Computed values

r²SCAN+rVV10 predicts that PdMo6Te6 (space group C2, no. 5) has a plasma energy ħω_p of 1.15 eV, an RMS Fermi velocity of 1.66 ×10⁵ m/s, a resistivity–mean free path product (ρλ) of 68.2 ×10⁻¹⁶ Ω m², a lowest plasma frequency ωp of 0.86 eV, a ħω_p (max) of 1.48 eV and a product of bulk resistivity and mean free path (ρ0λ) along the optimal axis of 42.8 ×10⁻¹⁶ Ω m².
r²SCAN+rVV10 with HSE06 band edges predicts that substitutional Mg on the Na site in Na3Tm2InSe6 (space group C2/m, no. 12) (at (0, 0.33, 0), Wyckoff 4g, synthesis conditions most conducive to this defect) has a ΔEf(q = +1) with the Fermi energy at the VBM of -0.99 eV and a ΔEf(q = 0) with the Fermi energy at the VBM of 1.18 eV.
r²SCAN with HSE06 band edges gives Ga vacancy in rhombohedral LaGaO3 (space group R-3c) (remark: further charges may be stable) a double donor level (2+/+) above Ev of 0.69 eV, a double donor level (2+/+) below Ec of 4.78 eV, a transition level (+/2−) above Ev of 1.25 eV, a transition level (+/2−) below Ec of 4.22 eV, a triple acceptor level (2−/3−) above Ev of 1.45 eV and a triple acceptor level (2−/3−) below Ec of 4.03 eV.
r²SCAN+U, scaled to measurement predicts that Mg2Al2Se5 (space group P-3m1, no. 164) has a r²SCAN+U emission energy Eem of Mn²⁺ of 1.74 eV.
r2SCAN predicts that HgIr(PO4)2 (space group C2/m) has a spin polarisation of the current of -100 %.
r2SCAN predicts that AlMo4Se8 (space group F-43m, no. 216) has an on-site magnetic moment m_Mo of 0.19 Bohr magnetons.
first-order quasi-harmonic phonons in HSE06 (with r²SCAN's k-mesh correction) gives magnesium zirconium trioxide (space group R3c, no. 161) a HSE06 volume at 300 K including vibrational effects of 11.58 A^3/atom and a fraction of the positive expansion contribution compensated by NTE modes (mode Grüneisen parameter γi < 0) at 300 K, calculated with HSE06 of 0.00 %.
r2SCAN gives BiIn2RuO8 (space group Cmmm, no. 65) a Bi-projected ⟨ωph⟩ of 141 cm^-1, an In-projected ⟨ωph⟩ of 169 cm^-1, a Ru-projected ⟨ωph⟩ of 273 cm^-1 and an O-projected ⟨ωph⟩ of 420 cm^-1.
r2SCAN gives Ag3CuO2 (space group R-3m, no. 166) an energy above hull (E_hull) of 84 meV/atom, a crystal binding energy relative to isolated atoms of 3.29 eV per atom and a mass per unit volume of 7.00 g/cc.
r2SCAN gives Ba3Ti2O7 (space group I4/mmm) a minimum titanium–oxygen bond distance d_min of 1.94 angstrom and a minimum barium–oxygen bond distance d_min of 2.76 angstrom.
PBEsol+DMFT predicts that Ru6ZnGaSn4 (space group P6/mmm, no. 191) has a largest paramagnetic-state d-shell local moment at long times of 0.411 Bohr magnetons, a largest instantaneous d-shell magnetic moment of 1.535 Bohr magnetons and a mass enhancement m*/m of 1.446.
PBEsol gives BaCuAgVS4 (space group C2, no. 5) a ΔHf of -0.90 eV per atom.
r²SCAN+U+rVV10 predicts that FrTiI3 (space group C2/m) has an electron effective mass of 17.00 m0.
HSE06 predicts that O on As's site next to a vacancy of Ga in zinc-blende GaAs (space group F-43m) has an acceptor level (0/−) above Ev of 0.27 eV, an acceptor level (0/−) below Ec of 1.08 eV, a double acceptor level (−/2−) above Ev of 0.46 eV and a double acceptor level (−/2−) below Ec of 0.88 eV.
r2SCAN predicts that substitutional Zr on the Ca site (site 3 of 3) in 5H-CaAlSi (substitution level 1/15) has a substitution energy E_sub of 0.37 eV.
r2SCAN predicts that NaMo3Se3 (space group P6_3/m, no. 176) has a minimum molybdenum–selenium bond distance d_min of 2.63 angstrom and a minimum sodium–selenium bond distance d_min of 3.24 angstrom.
r2SCAN gives W2Mo (space group I4/mmm, no. 139) a minimum tungsten–molybdenum bond distance d_min of 2.74 angstrom.
r2SCAN gives SrFeN3 (space group Cmcm, no. 63) (remark: elastically unstable) a stiffness matrix element C11 of 229 GPa, a stiffness matrix element C12 of 63.8 GPa, a stiffness matrix element C13 of 33.1 GPa, a stiffness matrix element C22 of 147 GPa, a stiffness matrix element C23 of 49.6 GPa and a stiffness matrix element C33 of 138 GPa.
r²SCAN+DMFT at 600 K predicts that rubidium tetratitanate (space group C2/m, no. 12) has a minimum of the magnetic-ion character at the VBM and at the CBM (DMFT, 0 if gapless or if the gap is set by a wide band) of 0.00 %.
PBEsol gives substitutional Ge on the Cr site in C15 NbCr2 (space group Fd-3m, no. 227) (substitution level 1/16) a substitution energy E_sub of -1.23 eV.
r2SCAN gives the (100) facet of Hf3Si (space group Pm-3m, no. 221) (terminated by HfSi over 2 Hf) a work function φ of 3.53 eV.
r²SCAN+D3(BJ) gives Sb4Se3Te3 (space group R-3m, no. 166) an atomic volume of 29.7 A^3/atom.
r²SCAN shifted to the HSE06 gap gives Gd7YO12 (space group I2_12_12_1, no. 24) a refractive index in the long-wavelength limit of 1.95, an ion-clamped dielectric constant of 3.79, a refractive index at a wavelength of 589 nm of 1.98, a long-wavelength birefringence of 0.000, a birefringence Δn at 589 nm of 0.000 and a reciprocal dispersive power of 41.
r²SCAN+rVV10 predicts that NaAlTe2 (space group I-42d, no. 122) has a theoretical energy band gap of 2.83 eV.
r²SCANh predicts that Ga2Al4O9 (space group C2/m, no. 12) has a net spin moment of 0.00 μ_B/atom.
EAM (force field) predicts that Fe5Co4Ni (space group P4/m, no. 83) has a bulk modulus B of 175 GPa.
r2SCAN predicts that Sc4MgRuGa2 (space group R-3m) has an ε2 at 3 eV excluding the intraband (Drude) term of 15 and an ε2 at 5 eV excluding the intraband (Drude) term of 8.4.
r2SCAN predicts that ZrWSi (space group Pnma, no. 62) has an average imaginary part of the interband relative permittivity (800–2500 nm) of 36.
r²SCAN+rVV10 predicts that Si25.8Al9.9Ca7.3O23.4N33.6 glass (remark: a learned potential made the glass) has a mean Born effective charge (BEC) on aluminum atoms of 2.75 e, a mean Born effective charge (BEC) on calcium atoms of 2.45 e, a mean Born effective charge (BEC) on nitrogen atoms of -2.32 e, a mean Born effective charge (BEC) on oxygen atoms of -1.98 e and a mean Born effective charge (BEC) on silicon atoms of 3.08 e.
r²SCAN with HSE06 band edges predicts that an O vacancy defect in okayamalite (Ca2SiB2O7) (8f site at (0.08, 0.18, 0.81), most favorable growth conditions for the defect) (remark: further charges may be stable) has a defect formation energy at mid-gap of 1.66 eV.
TPSSh predicts that BaSr3SeTe3 (space group Amm2, no. 38) (under biaxial strain of -1% in the (010) plane) has a theoretical min. direct gap of 2.290 eV.
r2SCAN predicts that Y4MgPd (space group F-43m, no. 216) has an atomic volume of 27.9 A^3/atom.